First-principles data

Compound; Space group; System; Method; Remark; Result
wurtzite MgTe; P63mc; holes; HSE06 with spin–orbit coupling; -; "thermopower at 600 K for a doping level of 1e+18 cm⁻³ 637 μV/K; thermopower at 600 K for a doping level of 1e+19 cm⁻³ 439 μV/K; thermopower at 600 K for a doping level of 1e+20 cm⁻³ 246 μV/K; thermopower at 600 K for a doping level of 1e+21 cm⁻³ 88 μV/K"
calcium tantalum oxynitride; Pmc21; mobile holes (h⁺); HSE06 with spin–orbit coupling; -; "thermopower at 600 K for a doping level of 1e+18 cm⁻³ 708 μV/K; thermopower at 600 K for a doping level of 1e+19 cm⁻³ 509 μV/K; thermopower at 600 K for a doping level of 1e+20 cm⁻³ 310 μV/K; thermopower at 600 K for a doping level of 1e+21 cm⁻³ 109 μV/K"
ordered CdTe0.875Se0.125; F-43m; mobile holes (h⁺); HSE06 with spin–orbit coupling; -; "thermopower at 600 K for a doping level of 1e+18 cm⁻³ 562 μV/K; thermopower at 600 K for a doping level of 1e+19 cm⁻³ 365 μV/K; thermopower at 600 K for a doping level of 1e+20 cm⁻³ 181 μV/K; thermopower at 600 K for a doping level of 1e+21 cm⁻³ 54 μV/K"
ordered Ge0.125Si0.875O2; P3121; mobile holes (h⁺); HSE06 with spin–orbit coupling; The holes are so heavy that they may hop rather than move in bands, which the calculation assumes; "thermopower at 600 K for a doping level of 1e+18 cm⁻³ 841 μV/K; thermopower at 600 K for a doping level of 1e+19 cm⁻³ 642 μV/K; thermopower at 600 K for a doping level of 1e+20 cm⁻³ 444 μV/K; thermopower at 600 K for a doping level of 1e+21 cm⁻³ 251 μV/K"
Sc2S3; C2/m; electrons; r²SCAN with spin–orbit coupling; -; "thermopower at 600 K for a doping level of 1e+18 cm⁻³ -615 μV/K; thermopower at 600 K for a doping level of 1e+19 cm⁻³ -418 μV/K; thermopower at 600 K for a doping level of 1e+20 cm⁻³ -227 μV/K; thermopower at 600 K for a doping level of 1e+21 cm⁻³ -71 μV/K"
BiCu2AlSe4; I-42m; mobile holes (h⁺); HSE06 with spin–orbit coupling; -; "thermopower at 600 K for a doping level of 1e+18 cm⁻³ 209 μV/K; thermopower at 600 K for a doping level of 1e+19 cm⁻³ 394 μV/K; thermopower at 600 K for a doping level of 1e+20 cm⁻³ 249 μV/K; thermopower at 600 K for a doping level of 1e+21 cm⁻³ 86 μV/K"
CsGaS2-mC16; -; electrons in the conduction band; r²SCAN with spin–orbit coupling; -; "thermopower at 600 K for a doping level of 1e+18 cm⁻³ -699 μV/K; thermopower at 600 K for a doping level of 1e+19 cm⁻³ -500 μV/K; thermopower at 600 K for a doping level of 1e+20 cm⁻³ -304 μV/K; thermopower at 600 K for a doping level of 1e+21 cm⁻³ -121 μV/K"
C5H6BiCl4N; Cc; electrons in the conduction band; r²SCAN with spin–orbit coupling; -; "thermopower at 600 K for a doping level of 1e+18 cm⁻³ -682 μV/K; thermopower at 600 K for a doping level of 1e+19 cm⁻³ -484 μV/K; thermopower at 600 K for a doping level of 1e+20 cm⁻³ -287 μV/K; thermopower at 600 K for a doping level of 1e+21 cm⁻³ -95 μV/K"
ordered GeTe0.5Se0.5; R-3m; mobile holes (h⁺); HSE06 with spin–orbit coupling; -; "thermopower at 600 K for a doping level of 1e+18 cm⁻³ 361 μV/K; thermopower at 600 K for a doping level of 1e+19 cm⁻³ 206 μV/K; thermopower at 600 K for a doping level of 1e+20 cm⁻³ 139 μV/K; thermopower at 600 K for a doping level of 1e+21 cm⁻³ 76 μV/K"
CaPd2F6; C2/c; electrons in the conduction band; HSE06 with spin–orbit coupling; -; "thermopower at 600 K for a doping level of 1e+18 cm⁻³ -762 μV/K; thermopower at 600 K for a doping level of 1e+19 cm⁻³ -563 μV/K; thermopower at 600 K for a doping level of 1e+20 cm⁻³ -366 μV/K; thermopower at 600 K for a doping level of 1e+21 cm⁻³ -172 μV/K"
WZ gallium arsenide; -; electrons in the conduction band; r²SCAN with spin–orbit coupling; -; "thermopower at 600 K for a doping level of 1e+18 cm⁻³ -338 μV/K; thermopower at 600 K for a doping level of 1e+19 cm⁻³ -199 μV/K; thermopower at 600 K for a doping level of 1e+20 cm⁻³ -131 μV/K"
elpasolite Cs2NaSmCl6; -; mobile holes (h⁺); DFT-HSE06; -; "thermopower at 600 K for a doping level of 1e+18 cm⁻³ 800 μV/K; thermopower at 600 K for a doping level of 1e+19 cm⁻³ 602 μV/K; thermopower at 600 K for a doping level of 1e+20 cm⁻³ 403 μV/K; thermopower at 600 K for a doping level of 1e+21 cm⁻³ 205 μV/K"